Computed values

wurtzite ZnO (P63mc), Si on Zn's site next to Si on Zn's site; PBE0 (remark: Si_Zn–Si_Zn(+4) may not be converged); pairing energy (Si<sub>Zn</sub><sup>+2</sup> + Si<sub>Zn</sub><sup>+2</sup> → (Si<sub>Zn</sub>–Si<sub>Zn</sub>)<sup>+4</sup>, energy released on pairing): -2.23 eV
KZnSb (P6<sub>3</sub>/mmc, #194), T/K = 300; r2SCAN+rVV10; lattice thermal conductivity along the a axis: 4.2 W/(m·K); lattice contribution to the b-axis thermal conductivity: 4.2 W/(m·K); κ<sub>L</sub> along c: 1.0 W/(m·K)
SrCaSi (Pnma), La on Sr's site; r2SCAN with HSE06 band edges; (0/+1) level relative to the valence band maximum: 0.85 eV; (0/+1) level's depth below the conduction band minimum: 0.01 eV
YRh<sub>2</sub>Pt (R-3m, #166); DFT (r2SCAN); average QTAIM atomic volume of Y: 14.6 Å^3; average QTAIM atomic volume of Rh: 17.8 Å^3; average QTAIM atomic volume of Pt: 19.7 Å^3
ZnCdSn3O8 (Cm); HISS (remark: doubtful: the cell and its end members may not have kept one structure); energy of mixing ΔE<sub>mix</sub> (reference states: Cd<sub>2</sub>Sn<sub>3</sub>O<sub>8</sub> and Zn<sub>2</sub>Sn<sub>3</sub>O<sub>8</sub>, both in space group C2/m): 9.398 meV atom⁻¹
Zr<sub>2</sub>Co<sub>2</sub>BiSb (P-4m2, #115), periodic 1/1 multilayer; optB88-vdW; cell volume per atom: 19.4 Å³/atom
BePo (F-43m, #216), (331) slab; r2SCAN+rVV10 (remark: may be polar); surface energy σ: 0.67 J/m²
reidite (ZrSiO<sub>4</sub>), aluminum atom occupying a silicon lattice site; r2SCAN with HSE06 band edges; (-1/0) level relative to the valence band maximum: 1.01 eV; (-1/0) level's depth below the conduction band minimum: 4.97 eV
SnGeS<sub>4</sub> (I-4, #82), +4.5% (100) biaxial strain; DFT (r2SCAN); cell volume per atom: 28.2 Å³/atom
BaAg<sub>2</sub>SiTeS<sub>2</sub>Se (Cm, #8); r2SCAN+D3(BJ); computed VBM–CBM gap: 1.11 eV
NaFe<sub>2</sub>I<sub>2</sub>Br<sub>6</sub> (P-1, #2); hybrid DFT (HSE06); computed direct band gap: 1.52 eV; computed energy gap including spin-orbit interaction: 1.08 eV
CdBr2 on BiTeI; HSE06 with r2SCAN's spin-orbit shift; computed energy gap of BiTeI: 1.17 eV; computed energy gap of CdBr<sub>2</sub>: 4.38 eV
Cu<sub>2</sub>Ga<sub>2</sub>Se<sub>3</sub>S (C2, #5), valence-band holes; r2SCAN with spin–orbit coupling (remark: The undoped crystal's own electrons and holes change the coefficient by 10 μV/K or more up to 10¹⁸ per cm³ at 900 K, and the second set's often at heavier doping and lower temperature too. Those values hang on the gap, and on giving electrons and holes the same relaxation time. r2SCAN usually makes a gap too narrow. HSE06 gives these bands a gap of 1.51 eV); (S²σ/τ)_max at T = 300 K: 13 ×10¹⁰ W/(m K² s); (S²σ/τ)_max at T = 600 K: 40 ×10¹⁰ W/(m K² s); (S²σ/τ)_max at T = 900 K: 63 ×10¹⁰ W/(m K² s)
Cs<sub>8</sub>K<sub>8</sub>Pb<sub>15</sub>TcCl<sub>48</sub> (P1, #1); r2SCAN+rVV10; cell volume per atom: 32.7 Å³/atom
SrAg<sub>2</sub>SiS<sub>4</sub> (I222, #23), phosphorus atom occupying a silicon lattice site, growth conditions giving the lowest defect formation energy; r2SCAN with HSE06 band edges (remark: further charges may be stable); charge-state +1 formation energy (E<sub>F</sub> at the VB maximum): 0.54 eV; charge-state -1 formation energy (E<sub>F</sub> at the VB maximum): 2.41 eV
TlPbDyBr<sub>6</sub> (P-31c, #163); r2SCAN+rVV10 shifted to the HSE06 gap (remark: 4f levels left out); E<sub>onset</sub> (direct absorption, α = 1/μm): 4.41 eV; computed excess of the optical onset over the energy gap: 0.07 eV; E<sub>onset</sub> (direct absorption, α = 10/μm): 4.78 eV; direct optical absorption coefficient α at λ = 589 nm: 0.00 per μm; maximum theoretical PV efficiency for a 0.5-micrometer-thick absorber (direct absorption only): 0.0 %
KPaAs2 (R-3m), at 300 K; r2SCAN+rVV10; median velocity of phonons carrying heat along the worst-conducting direction: 1.1 km s⁻¹; median phonon scattering time for heat-carrying modes in the direction of poorest heat conduction: 25 ps
Sr<sub>2</sub>W<sub>3</sub>O<sub>10</sub> (C2/m, #12); r2SCAN+U; W–O nearest-neighbor distance: 1.77 Å; Sr–O nearest-neighbor distance: 2.47 Å
C<sub>12</sub>H<sub>36</sub>Br<sub>2</sub>P<sub>4</sub>Tc (I-42m, #121); DFT (PBEsol); total magnetic moment per atom: 0.02 μ_B/atom
Zr<sub>4</sub>Mn (I4/m, #87), (101) slab, slab thickness = 8.9 Å; MACE-MPA-0 (machine-learned potential); surface energy σ: 1.81 J/m²
Tutton salt K<sub>2</sub>Ni(SO<sub>4</sub>)<sub>2</sub>·6H<sub>2</sub>O; r2SCAN+U; magnitude of e²qQ/h at the Ni site: 13.2 MHz; highest zero-field quadrupole resonance frequency of the Ni nuclei: 6.69 MHz; electric field gradient (EFG) V<sub>zz</sub> at sulfur nuclei: -0.68 ×10²¹ V/m²; EFG asymmetry (S): 0.58; magnitude of e²qQ/h at the S site: 1.14 MHz; highest zero-field quadrupole resonance frequency of the S nuclei: 0.603 MHz
orthorhombic cordierite Mg<sub>2</sub>Al<sub>4</sub>Si<sub>5</sub>O<sub>18</sub>, boron atom occupying a silicon lattice site, 4a position with (x, y, z) = (0, 0, 0.25); r2SCAN with HSE06 band edges (remark: further charges may be stable); unpaired electron count at charge 0: 1; unpaired electron count at charge -1: 0.00
ScRh<sub>5</sub>Zn<sub>4</sub> (P4/mmm, #123); DFT (r2SCAN); shear modulus μ: 78.2 GPa; E: 206 GPa; Poisson's ratio σ: 0.31; crystallographic density D<sub>x</sub>: 9.81 g/cm3; bulk modulus B: 183 GPa; universal anisotropy index (5G_V/G<sub>R</sub> + K<sub>V</sub>/K<sub>R</sub> − 6): 0.31
C<sub>14</sub>H<sub>19</sub>NO (Pc, #7); r2SCAN+rVV10 shifted to the HSE06 gap; E<sub>onset</sub> (direct absorption, α = 1/μm): 5.28 eV; computed excess of the optical onset over the energy gap: 0.13 eV; E<sub>onset</sub> (direct absorption, α = 10/μm): 5.55 eV; direct optical absorption coefficient α at λ = 589 nm: 0.00 per μm; maximum theoretical PV efficiency for a 0.5-micrometer-thick absorber (direct absorption only): 0.0 %